According to DFT-r2SCAN, BaTiPN (P4/nmm, No. 129) has a unit cell volume of 162.3 Å³ and a number of formula units Z of 2.

At the rev-vdW-DF2 level, Y2CS (R-3m, No. 166) shows a unit cell volume (hexagonal axes, Z = 3) of 224.0 Å³ and a volume per atom of 18.67 Å³.

At the DFT-PBEsol level, TaN (P-62m) shows a unit cell volume (Z = 3) of 67.27 Å³.

At the DFT-PBEsol level, monoclinic yttrium orthoniobate shows a unit cell volume of 289.9 Å³, a number of formula units Z of 4 and a volume per atom of 12.08 Å³.

According to DFT-r2SCAN, AcTcGe (P4/nmm, No. 129) has a unit cell volume (Z = 2) of 145.5 Å³.

At the rVV10 level, Re2SSeTe2 (R3m, No. 160) shows a unit cell volume (hexagonal axes, 18 atoms) of 414.7 Å³.

At the DFT (LDA) level, Al5AsTe4 (Immm, No. 71) shows a unit cell volume (Z = 2) of 452.2 Å³.

According to PBE+D3(BJ), AsPN2Cl4 (Cm) has a unit cell volume (16 atoms) of 380.9 Å³.

At the LAK level, C15 YIr2 (Fd-3m) shows a unit cell volume of 440.4 Å³ and a number of formula units Z of 8.

According to DFT-PBEsol, RuAuZn2 (Fm-3m, No. 225) has a unit cell volume of 223.4 Å³ and a number of atoms in the cell of 16.

According to SevenNet-l3i5 (machine-learned potential), Ta4Zr2C3 (P31m) has a unit cell volume (9 atoms) of 135.6 Å³.

At the DFT-PBEsol level, Cs5RbCl6 (P-3m1, No. 164) shows a unit cell volume of 479.7 Å³, a number of atoms in the cell of 12 and a volume per atom of 39.97 Å³.

At the DFT (LDA) level, MgRuGa (I4mm, No. 107) shows a unit cell volume of 88.50 Å³, a number of formula units Z of 2 and a volume per atom of 14.75 Å³.

According to r²SCAN+rVV10, Ce(HPO3)2 (P-3m1, No. 164) has a unit cell volume (Z = 1) of 148.4 Å³.

At the DFT-r2SCAN level, Ca3Mg5Ag (P-62m, No. 189) shows a unit cell volume of 251.1 Å³ and a number of atoms in the cell of 9.

At the DFT-r2SCAN level, HfW (P4/nmm, No. 129) shows a unit cell volume of 74.86 Å³ and a number of formula units Z of 2.

At the DFT-r2SCAN level, InIrF6 (R-3, No. 148) shows a unit cell volume (hexagonal axes) of 318.5 Å³, a number of atoms in the cell of 24 and a volume per atom of 13.27 Å³.

According to DFT-PBEsol, Ba2AuO3 (Immm, No. 71) has a unit cell volume of 215.0 Å³ and a number of formula units Z of 2.

At the PET-MAD-S 1.6 (machine-learned potential) level, Cd5Se2Te3 (R3m, No. 160) shows a unit cell volume (hexagonal axes, 30 atoms) of 977.9 Å³ and a volume per atom of 32.60 Å³.

According to DFT (LDA), MoMn2Si (Fm-3m, No. 225) has a unit cell volume of 184.1 Å³ and a number of atoms in the cell of 16.

At the MACE-MPA-0 (machine-learned potential) level, Ca4IrRh3Ag2 (Cm, No. 8) shows a unit cell volume (20 atoms) of 438.3 Å³.

According to DFT-r2SCAN, Ti3RuO8 (Immm, No. 71) has a unit cell volume of 252.0 Å³ and a number of formula units Z of 2.

At the N12 level, TaAu (P4/nmm, No. 129) shows a unit cell volume (Z = 2) of 69.47 Å³ and a volume per atom of 17.37 Å³.

At the DFT-r2SCAN level, Li7LaP2 (R-3m, No. 166) shows a unit cell volume (hexagonal axes) of 535.2 Å³ and a number of formula units Z of 3.

At the WC level, NaSrSb (F-43m, No. 216) shows a unit cell volume of 433.4 Å³ and a number of atoms in the cell of 12.

At the DFT-PBEsol level, Al6N3P2As (P3m1, No. 156) shows a unit cell volume of 183.2 Å³ and a number of atoms in the cell of 12.

According to DFT-r2SCAN, Sc2HCl2 (P-3m1) has a unit cell volume of 92.50 Å³ and a number of atoms in the cell of 5.

According to DFT-r2SCAN, ScHfNb2C4 (R3m, No. 160) has a unit cell volume (hexagonal axes, 24 atoms) of 284.4 Å³.

At the DFT (LDA) level, Hf2NbZn (P4/mmm, No. 123) shows a unit cell volume of 71.02 Å³ and a number of formula units Z of 1.

At the r²SCAN+D3(BJ)+SOC level, TaNb3Zn4 (I4mm, No. 107) shows a unit cell volume (16 atoms) of 261.0 Å³.

At the r²SCAN+D3(BJ)-ATM level, Ge3C (R-3m, No. 166) shows a unit cell volume (hexagonal axes, 24 atoms) of 411.2 Å³.

At the DFT-r2SCAN level, ZnGa2SnP4 (I-4, No. 82) shows a unit cell volume (16 atoms) of 342.1 Å³.